Simulation summary

C3H4KN7O (P21), (10-1) surface, ending in half a plane of H over CN2, from the bulk band edges by HSE06 -> surface ionization energy 6.82 eV